hexagonal calcium platinum indium germanide (Ca3PtIn3Ge2) in P-62m, no. 189 / DFT (r2SCAN) / unit cell volume: 205.9 Å³ / number of atoms in the cell: 9
tetragonal potassium copper iron sulfide (KCuFeS2) in I-4m2, no. 119 / DFT (r2SCAN) / unit-cell volume (10 atoms): 198.4 Å³
rhombohedral bismuth aluminum fluoride (BiAlF6) in R-3, no. 148 / DFT (r2SCAN) / unit cell volume (hexagonal axes): 260.6 Å³ / number of atoms in the cell: 24
Na2ZnSiSe4 in I-4 / r2SCAN+rVV10 / cell volume: 399.7 Å³ / number of formula units Z: 2
PtSnSi22O48 in C2/m / r2SCAN0 / conventional cell volume: 1139 Å³ / number of atoms in the cell: 144 / volume per atom: 7.910 Å³
orthorhombic Ta6W5Mo intermetallic in Immm, no. 71 / r2SCAN+rVV10 / volume of the unit cell: 398.9 Å³ / number of atoms in the cell: 24 / volume per atom: 16.62 Å³
Ba2AgMoO6 in P4/mnc / r2SCAN+U / unit-cell volume: 289.6 Å³ / number of formula units Z: 2 / volume per atom: 14.48 Å³
monoclinic Si2STe2Se in Cm, no. 8 / DFT-LDA / cell volume: 349.5 Å³ / number of formula units Z: 2
MgCoO2 in Cm / MACE-MPA-0 (machine-learned potential) / volume of the conventional unit cell (Z = 2): 98.12 Å³
Sb2Te3 in R-3m / PBEsol+D3 / cell volume V (hexagonal axes): 457.0 Å³ / number of atoms in the cell: 15
rhombohedral Sc3In3BN7 in R3m, no. 160 / DFT (r2SCAN) / unit cell volume (hexagonal axes, 42 atoms): 466.5 Å³
triclinic lutetium chromium fluoride (LuCrF5) in P-1, no. 2 / r2SCAN+U+rVV10 / unit cell volume: 107.2 Å³ / number of formula units Z: 1
hexagonal yttrium palladium zinc germanide (Y3PdZn3Ge2) in P-62m, no. 189 / DFT (r2SCAN) / unit cell volume: 176.1 Å³ / number of atoms in the cell: 9
orthorhombic vanadium-gallium in Cmmm, no. 65 / LAK / volume of the conventional unit cell: 113.4 Å³ / number of formula units Z: 2
rhombohedral Al4As3Sb in R3m, no. 160 / DFT (r2SCAN) / cell volume (hexagonal axes): 586.9 Å³ / number of formula units Z: 3
trigonal Sn3SiGe4 in P3m1, no. 156 / GFN1-xTB (tight binding) / unit cell volume (8 atoms): 216.2 Å³
LiLuHg6 in P-6m2 / DFT (r2SCAN) / unit cell volume: 177.1 Å³ / number of atoms in the cell: 8 / volume per atom: 22.14 Å³
CdIn in Fd-3m / DFT (PBEsol) / unit-cell volume: 381.3 Å³ / number of formula units Z: 8 / volume per atom: 23.83 Å³
Na2ScMnSe4 in P2/m / DFT (PBEsol) / unit cell volume (8 atoms): 172.3 Å³
monoclinic titanium molybdenum tungsten germanide (TiMo2WGe8) in Pm, no. 6 / PET-MAD-S 1.6 (machine-learned potential) / cell volume (12 atoms): 189.6 Å³
triclinic Ca16La7BeSb8O48 in P1, no. 1 / DFT (r2SCAN) / cell volume V: 1106 Å³ / number of atoms in the cell: 80
tetragonal Re2HgGa intermetallic in P4/mmm, no. 123 / DFT (r2SCAN) / unit cell volume (Z = 1): 64.32 Å³
Heusler Co2MnGa / DFT (PBE) / unit cell volume (Z = 4): 189.4 Å³
monoclinic lead tin sulfide (PbSn5S6) in C2/m, no. 12 / WC / volume of the unit cell: 587.4 Å³ / number of atoms in the cell: 24 / volume per atom: 24.47 Å³
tetragonal Th5SbTe4 in I4/m, no. 87 / DFT (r2SCAN) / cell volume V: 634.8 Å³ / number of atoms in the cell: 20 / volume per atom: 31.74 Å³
tetragonal cesium rubidium hydride (CsRbH2) in P4/mmm, no. 123 / r2SCAN+rVV10 / unit cell volume: 116.1 Å³ / number of formula units Z: 1
rock-salt NbC in Fm-3m / DFT (PBEsol) / conventional cell volume: 87.97 Å³ / number of formula units Z: 4
tetragonal magnesium zinc selenide (MgZn4Se5) in I-4m2, no. 119 / vdW-DF2 / cell volume V (20 atoms): 521.1 Å³
Mn5NiSnGe in Amm2 / PET-OMat-S (machine-learned potential) / cell volume (Z = 2): 210.6 Å³
SrCF in C2/m / DFT (PBEsol) / cell volume V (12 atoms): 207.1 Å³ / volume per atom: 17.26 Å³
tetragonal Ti3Fe2In intermetallic in P4/mmm, no. 123 / SevenNet-0 (machine-learned potential) / volume of the conventional unit cell (6 atoms): 92.01 Å³
cubic platinum tin sulfide (PtSnS) in P2_13, no. 198 / r2SCAN+rVV10 / volume of the unit cell: 231.4 Å³ / number of formula units Z: 4 / volume per atom: 19.28 Å³